Computed values

Calculations on InAgO (space group Cmme) with PBEsol yield a cell volume V (Z = 4) of 214.2 Å³.
With r2SCAN, we obtain for KNbSn3 (space group Pm-3m) a cell volume V of 159.4 Å³ and a number of atoms in the cell of 5.
Calculations on Y3Pt4Ge6 (space group P2_1/m) with r2SCAN yield a cell volume V of 494.5 Å³, a number of atoms in the cell of 26 and a volume per atom of 19.02 Å³.
Calculations on SrTeS3 (space group P2_12_12_1) with r2SCAN+rVV10 yield a cell volume V of 500.0 Å³ and a number of formula units Z of 4.
With HSEsol, we obtain for CuHS (space group P2_12_12_1) a cell volume V (Z = 4) of 179.2 Å³.
With HSE06+D3, we obtain for Ca(OH)I (space group P6_3mc) a cell volume V (Z = 2) of 151.6 Å³.
With r2SCAN+rVV10, we obtain for Li2GeTe2 (space group P-3m1) a cell volume V (Z = 2) of 240.8 Å³.
Calculations on BiSBr (space group P3m1) with r2SCAN+D3(BJ) yield a cell volume V (Z = 1) of 89.80 Å³.
Calculations on CdZnSeTe (space group P3m1) with PBEsol yield a cell volume V of 111.5 Å³, a number of formula units Z of 1 and a volume per atom of 27.88 Å³.
Calculations on CdO (space group Pm-3n) with HSE06 yield a cell volume V of 243.5 Å³ and a number of atoms in the cell of 12.
With PBEsol, we obtain for Ti5VN6 (space group C2/m) a cell volume V (24 atoms) of 219.6 Å³.
Calculations on spinel Sn3N4 (space group Fd-3m) with r2SCAN, at 300 K with vibrations yield a cell volume V of 744.8 Å³, a number of formula units Z of 8 and a volume per atom of 13.30 Å³.
Calculations on NbPtCu4 (space group F-43m) with PET-OMat-S (machine-learned potential) yield a cell volume V of 315.9 Å³, a number of atoms in the cell of 24 and a volume per atom of 13.16 Å³.
With PBEsol, we obtain for PbTiO2Te (space group P4mm) a cell volume V of 95.49 Å³, a number of atoms in the cell of 5 and a volume per atom of 19.10 Å³.
Calculations on LiLuNiSi (space group F-43m) with PBEsol yield a cell volume V of 222.2 Å³ and a number of formula units Z of 4.
Calculations on InSe (space group Pnnm) with HSE06 yield a cell volume V (Z = 4) of 225.8 Å³.
Calculations on Ir2CoAl3 (space group P-3m1) with rSCAN yield a cell volume V of 76.83 Å³ and a number of formula units Z of 1.
With r2SCAN, we obtain for Bi2ThO5 (space group C2/m) a cell volume V (16 atoms) of 264.5 Å³ and a volume per atom of 16.53 Å³.
With PET-MAD-S 1.6 (machine-learned potential), we obtain for Ca8SeSTe6 (space group Pmm2) a cell volume V of 597.7 Å³, a number of formula units Z of 1 and a volume per atom of 37.35 Å³.
With r2SCAN, we obtain for Ca2Mg2GeSi (space group P4mm) a cell volume V of 140.6 Å³ and a number of formula units Z of 1.
With PET-OMAD-S (machine-learned potential), we obtain for GaAl4As3Sb2 (space group R3m) a cell volume V (hexagonal axes, 30 atoms) of 755.1 Å³ and a volume per atom of 25.17 Å³.
Calculations on MgTa2O6 (space group P42/mnm) with PBE0 yield a cell volume V (18 atoms) of 204.8 Å³.
With HSE06, we obtain for Al5NAs2PSb (space group Cm) a cell volume V (Z = 2) of 405.4 Å³.
Calculations on MgNbN2 (space group R-3m) with PET-OMat-S (machine-learned potential) yield a cell volume V (hexagonal axes, 12 atoms) of 128.2 Å³ and a volume per atom of 10.68 Å³.